Calculated properties

* Ni₂PdInSn₂ [Imma]: HISS unit cell volume (24 atoms) 429.2 Å³
* ZnO [F-43m]: TM cell volume (8 atoms) 96.02 Å³, volume per atom 12.00 Å³
* HgInGa₃ [I4mm]: r²SCAN cell volume V 216.5 Å³, number of formula units Z 2, volume per atom 21.65 Å³
* Mg2AuAl3 [Cmcm]: r²SCAN unit-cell volume (Z = 4) 428.2 Å³, volume per atom 17.84 Å³
* LiGaO2 [P41212]: MACE-MPA-0+D3(BJ) (machine-learned potential) conventional cell volume 182.0 Å³, number of formula units Z 4
* Tl2CdTe2 [Ibam]: r²SCAN+rVV10 unit-cell volume (20 atoms) 700.6 Å³, volume per atom 35.03 Å³
* AuGeAs2 [C2/m]: HSE unit cell volume 161.4 Å³, number of formula units Z 2
* SrPbTi₂O₆ [P4mm]: GGA-PBEsol unit cell volume 120.2 Å³, number of formula units Z 1
* Y₄Ti₄Sn₃Ge [I4mm]: HSE (remark: doubtful) volume of the conventional unit cell 559.0 Å³, number of formula units Z 2
* Cs₂SI₂Br₄ [I4/mmm]: PET-MAD-S 1.6 (machine-learned potential) cell volume 665.9 Å³, number of formula units Z 2, volume per atom 37.00 Å³
* Fr₂NbSeCl₅ [I4mm]: PET-MAD-S 1.6 (machine-learned potential) unit-cell volume 572.7 Å³, number of atoms in the cell 18
* Ge₂Si₅C₅Sn₂ [R3m]: r²SCAN unit cell volume (hexagonal axes) 616.3 Å³, number of formula units Z 3, volume per atom 14.67 Å³
* Y₂Al₅In [I4/mmm]: MACE-MPA-0 (machine-learned potential) unit cell volume 325.6 Å³, number of formula units Z 2
* Sc3AlGaN5 [Imm2]: rMS-RPBEl unit-cell volume 215.1 Å³, number of formula units Z 2
* ordered GaTe₀.₅Se₀.₅ [P3m1]: rev-vdW-DF2 volume of the unit cell 443.9 Å³, number of atoms in the cell 16
* TaNb5Bi6 [Cm]: PET-MAD-S 1.6 (machine-learned potential) volume of the unit cell 552.2 Å³, number of formula units Z 2
* Mn(AsF6)2 [I-42d]: r²SCAN+U unit cell volume 859.8 Å³, number of formula units Z 4
* spinel LiCr₂O₄: r²SCAN conventional cell volume 549.4 Å³, number of formula units Z 8, volume per atom 9.810 Å³
* Nb₅Te₄ [I4/m]: r²SCAN volume of the conventional unit cell 398.4 Å³, number of atoms in the cell 18
* strontium zirconium selenide (SrZrSe₃) [Pnma]: r²SCAN volume of the unit cell 525.0 Å³, number of formula units Z 4
* SrMgSnSe₄ [Fdd2]: r²SCANh conventional cell volume (Z = 32) 6532 Å³, volume per atom 29.16 Å³
* NbSi₅C₆ [P3m1]: r²SCAN unit-cell volume 131.8 Å³, number of formula units Z 1, volume per atom 10.98 Å³
* K₂Ag₃AuTe₃ [C2/m]: r²SCAN+rVV10 volume of the conventional unit cell 1012 Å³, number of atoms in the cell 36, volume per atom 28.10 Å³
* ZnZrCSe [P3m1]: r²SCAN+SOC volume of the conventional unit cell (Z = 1) 78.56 Å³